DFT results

Formula & Space group & System & Functional & Remark & Result \\
\hline
CrPt$_2$Cu & I4/mmm, no. 139 & - & r2SCAN + spin-orbit coupling & - & Cr orbital moment for magnetization along [110] 0.070 μ_B; Cr orbital moment for magnetization along [1 −1 0] 0.068 μ_B \\
C$_{11}$H$_8$Cl$_2$N$_2$OZn & C2/c, no. 15 & negative charge carriers (e⁻) & r2SCAN + spin-orbit coupling & The electrons are so heavy that they may hop rather than move in bands, which the calculation assumes & absolute Seebeck coefficient S(T = 900 K) at doping level N = 1e+18 cm⁻³ -742 uV/K; absolute Seebeck coefficient S(T = 900 K) at doping level N = 1e+19 cm⁻³ -544 uV/K; absolute Seebeck coefficient S(T = 900 K) at doping level N = 1e+20 cm⁻³ -345 uV/K; absolute Seebeck coefficient S(T = 900 K) at doping level N = 1e+21 cm⁻³ -141 uV/K \\
CuTe(001)/Gd$_3$GaO$_6$(110) & - & - & r2SCAN+rVV10 & this method failed a lab check: work of separation & interface separation energy 0.38 J m-2 \\
BaSrTiS$_4$ & P2$_1$/m, no. 11 & - & r2SCAN+rVV10 & - & bulk-to-shear modulus ratio 2.80; longitudinal sound velocity 3.92 km/s; S-wave velocity V$_S$ 1.93 km/s; average acoustic velocity 2.16 km/s; Debye temperature 215 K; κ$_{ph}$,min 0.48 W m-1 K-1 \\
RbSrScCl$_6$ & P-31c, no. 163 & - & r2SCAN+rVV10 & - & electron occupation of the 4p subshell per rubidium atom 6.0; band center ε_4p − E$_{VBM}$ of occupied Rb states -8.03 eV; electron occupation of the 3d subshell per scandium atom 1.5; electron occupation of the 3p subshell per chlorine atom 5.6; band center ε_3p − E$_{VBM}$ of occupied Cl states -0.96 eV \\
Hf3FeRh2 & P4/mmm & (110) surface, 8.8 Å film & PBEsol & - & calculated electronic band gap 0.00 eV \\
Ga$_2$AlBN$_4$ & P-42m, no. 111 & - & PBEsol & - & lowest optical phonon frequency at Γ (imaginary shown as negative) 198.9 1/cm; mean high-frequency relative permittivity 5.517; orientationally averaged refractive index in the long-wavelength limit 2.349; linear birefringence (e-ray index minus o-ray index) 0.033 \\
CaNbF$_6$ & P-1, no. 2 & - & r²SCAN & - & atomic volume 18.9 Å^3/atom \\
YNbPd$_2$Sn$_2$ & Pmn2$_1$, no. 31 & - & r²SCAN & - & shear modulus 53.2 GPa; modulus of elasticity 138 GPa; Poisson ratio (ν) 0.30; crystallographic density D$_x$ 8.03 g cm⁻³; bulk modulus 115 GPa; elastic anisotropy (universal index) 0.05 \\
a-Si$_{0.62}$Ca$_{0.38}$O$_{1.22}$N$_{0.27}$ & - & - & r2SCAN+rVV10 & a learned potential made the glass & specific heat capacity in the harmonic approximation at 500 K 0.912 J g⁻¹ K⁻¹; specific heat capacity in the harmonic approximation at 600 K 0.962 J g⁻¹ K⁻¹ \\
RbMnRuAs$_2$ & I-4m2, no. 119 & - & r²SCAN & - & electric field gradient V$_{zz}$ at As 3.59 ×10²¹ V/m²; As-site field-gradient asymmetry parameter 0.64; As quadrupolar coupling constant C$_Q$ (absolute value) 27.0 MHz; highest ν$_{NQR}$(As) 14.4 MHz \\
UOICl & R3m & - & r2SCAN+rVV10 & - & ΔH$_f$ -2.39 eV/atom \\
silver hollandite (AgMn$_4$O$_8$) & - & - & r2SCAN+U & - & net magnetization 1.00 Bohr magnetons per atom \\
Th$_2$H$_2$SeS$_2$ & R-3m, no. 166 & - & HSE06 & - & calculated smallest valence-to-conduction band separation at the same k-point 3.57 eV; calculated E$_{gap}$ with SO coupling 3.46 eV; calculated lowest direct bandgap including spin-orbit interaction 3.55 eV \\
Li6SeO6 & R-3 & - & r²SCAN & - & energy above the hull (EAH) 4 meV per atom; cohesive energy (E$_{coh}$) 4.02 eV/atom; crystallographic density D$_x$ 3.14 g cm⁻³ \\
NbMo$_2$Cr & F-43m, no. 216 & - & r²SCAN & - & electronic density of states at the Fermi level N(E$_F$) 0.46 per eV per atom \\